With r2SCAN, we obtain for intermetallic La₂Ag₃In (Fmmm, #69) an interband imaginary permittivity ε″ at 3 eV of 7.5 and an interband imaginary permittivity ε″ at 5 eV of 5.8.

Calculations on samarium copper antimonide (SmCuSb₂) (P4/nmm, #129) with r2SCAN yield a resistivity ρ at 300 K of 21.0 uOhm cm.

Calculations on Hf₆GeBi₂ (P6̄2m, #189) with r2SCAN yield an unscreened plasma frequency of 1.89 eV, a Fermi-surface rms average of vF of 2.95 ×10⁵ m/s, a ρ0λ product of 44.2 ×10⁻¹⁶ Ω m², a min. plasma freq. of 1.87 eV, a maximum Drude plasma frequency of 1.91 eV and an electrical resistivity times electron mean free path (ρ·λ) for transport along the best axis of 43.6 ×10⁻¹⁶ Ω m².

Calculations on the Bi0.5La0.5ScO3/LaScO3 heterojunction on a (001) Bi0.5La0.5ScO3 substrate with a dielectric-dependent hybrid + spin-orbit coupling (remark: this method failed a lab check: barrier for electrons) yield a conduction band offset ΔEc (positive if lower in Bi0.5La0.5ScO3) of 1.57 eV.

With r2SCAN+rVV10, we obtain for C₅H₄N₂O₅Sr (P2₁/c, #14) a splitting of the top two valence bands of 0.00 eV.

Calculations on Mn2Ni3Pd3 (Pmmm) with r2SCAN yield an elastic modulus c44 of 110 GPa, an elastic modulus c55 of 111 GPa and an elastic modulus c66 of 112 GPa.

Calculations on TlIF₆ (R3̄m, #166) with HSE06 yield a computed band gap of 4.43 eV.

Calculations on Fr5CuPoO2 (P4/mmm) with r2SCAN+rVV10 yield a heat of formation of -1.11 eV atom⁻¹.

Calculations on intermetallic TaW (Imma, #74) with r2SCAN yield an upper limit of the phonon spectrum of 203 cm-1, a phonon band centre of 152 cm-1, a Debye characteristic temperature from the first moment of the phonon spectrum of 291 K, a max. phononic bandgap width of 0 cm-1, a zero-point energy correction of 28.2 meV/atom and a specific heat at constant volume at 298 K of 0.130 J/(g K).

With r2SCAN+rVV10, we obtain for rubidium lead terbium chloride (RbPbTbCl₆) (P3̄1c, #163) (remark: 4f levels left out) an energy above the hull (EAH) of 56 meV/atom and a density ρ of 3.64 g/cc.

Calculations on TmNi10Si2 (P4/nmm) with r2SCAN yield a ρλ figure of merit along the worst transport axis of 16.4 ×10⁻¹⁶ Ω m² and a transport spin polarization Pt of 24 %.

With r2SCAN, we obtain for intermetallic Nb₄RuPt₃ (Pmmm, #47) a reflectivity for light of wavelength 450 nm of 60 %, a reflectivity for light of wavelength 550 nm of 60 %, a reflectivity for light of wavelength 633 nm of 58 % and a reflectivity for light of wavelength 650 nm of 58 %.

Calculations on Ba at the Sr position (BaSr) in strontium calcium nitride (SrCaN₄) (C2, #5) (1-in-4 replacement) with PBEsol yield a substitutional energy of 0.13 eV.

Calculations on MoO(P₂O₇) (C2/m, #12) with HSE06 yield a computed smallest valence-to-conduction band separation at the same k-point of 2.72 eV and a computed band gap including spin-orbit coupling of 2.72 eV.

Calculations on AgV₂O₆H (C2/c, #15) with r2SCAN yield an electron DOS mass mde of 6.4 m_e, a NC (300 K) of 4e+20 cm⁻³, an E_CB2 − E_CB1 of 0.00 eV, a hole effective mass mh* of 4.9 m_e, a density of states effective mass of holes of 5.5 m_e and a valence band effective density of states Nv at room temperature of 3.2e+20 cm⁻³.

With r2SCAN, we obtain for intermetallic La₂Cu₂Al (Immm, #71) an unscreened free-carrier plasma energy ħω_p of 3.78 eV, a smallest principal Drude plasma energy ħω_p of 3.22 eV, a lowest volume plasmon energy Ep of 11.92 eV, a plasmonic figure of merit −ε′/ε″ at 633 nm of 0.41, a solar absorptivity of the opaque material of 36 % and a fraction of daylight transmitted by a 10-nm-thick film of 25 %.

Calculations on Si₇C (Pm, #6) (cell parameters taken from Ge₇C) with SCAN yield a mean density of states in a window of roughly ±0.2 eV centred on EF of 0.041 states/eV per atom.

With r2SCAN, we obtain for Cs3Mo2O7Br (P63/mmc) an average Bader charge of Cs of 0.89 e, an average Bader charge of Mo of 2.68 e, an average Bader charge of O of -1.03 e and an average Bader charge of Br of -0.81 e.

Calculations on intermetallic MnFeAl₄ (P4/mmm, #123) with r2SCAN (remark: metallic, and in good metals electrons carry most of the heat) yield a ratio of bulk modulus to shear modulus of 1.28, a speed of sound (longitudinal) of 7.21 km/s, a speed of sound (transverse waves) of 4.46 km/s, a mean sound speed of 4.91 km/s, a Debye characteristic temperature of 617 K and a minimum phonon thermal conductivity of 1.6 W/(m·K).

Calculations on cubic Laves phase SrRh₂ with r2SCAN yield a cell volume per atom of 19.0 A^3/atom.

With r2SCAN, we obtain for Sr3Au2Sn2 (C2/m) a cell volume per atom of 30.8 A^3/atom.

With r2SCAN+rVV10, we obtain for I4/mcm Mo5Si3(101) on R-3 SbI3(10-11) (remark: this method failed a lab check: work of separation) an interfacial work of separation of 1.68 J m-2.

Calculations on KAuO2 (Cmcm) (-1.5% biaxial strain in the (001) plane) with HSE06+BSE yield an Eb (lowest direct exciton) of 2.250 eV.

With PET-MAD-S 1.6 (machine-learned potential), we obtain for Ag₂SnSi₃As₆ (P1, #1) a cell volume per atom of 23.7 A^3/atom.

With r2SCAN, we obtain for cesium rubidium hydride (Cs₂RbH₃) (P3̄m1, #164) a heat of formation of -0.23 eV atom⁻¹.

With r2SCAN+rVV10, we obtain for CrTeBr (P3m1, #156) an E_exf of 15.4 meV/Å^2, a layer exfoliation energy (ΔE_exf) of 63 meV/atom and an electrostatic potential step across the monolayer of 0.21 eV.

Calculations on AgIn₂₃Sb₈S₄₈ (Pm, #6) (element: Ag) with r2SCAN, with a core hole yield a site-to-site spread in Ag 3d5/2 binding energy (max − min) of 0.00 eV.

With HSE06, we obtain for F at the Se position (FSe) in tetraindium triselenide (Pnnm, #58) (4g site at (0.34, 0.42, 0)) a transition level ε(+1/0) measured from the VBM of 0.60 eV and a transition level ε(+1/0) measured down from the CBM of 0.00 eV.

Calculations on As on Ge's site in cristobalite-like GeSe2 (I-42d) with r2SCAN+rVV10 with HSE06 band edges yield a number of singly occupied orbitals in the +1 charge state of 0.00, a number of singly occupied orbitals in the 0 charge state of 1 and a number of singly occupied orbitals in the -1 charge state of 0.00.

Calculations on Ni2Co(PO4)2 (P21) with r2SCAN+U yield a Ni a-axis RMS displacement at 298 K of 0.076 Å, a square root of the b-axis mean-square displacement of Ni at 298 K of 0.068 Å, a 298 K rms displacement ⟨u_c²⟩^(1/2) of nickel atoms of 0.071 Å, a Co a-axis RMS displacement at 298 K of 0.073 Å, a square root of the b-axis mean-square displacement of Co at 298 K of 0.078 Å and a 298 K rms displacement ⟨u_c²⟩^(1/2) of cobalt atoms of 0.071 Å.

With PBEsol+DMFT, we obtain for intermetallic Ag₆Ni₂RhAu₃ (Cmmm, #65) a maximum dynamically screened moment of a d shell in the paramagnetic state of 0.640 μB and a largest instantaneous d-electron local moment of 1.151 μB.

With r2SCAN, we obtain for magnesium tantalum vanadium oxide (Mg₂Ta₂V₂O₉) (P3̄c1, #165) a heat of formation of -2.90 eV atom⁻¹.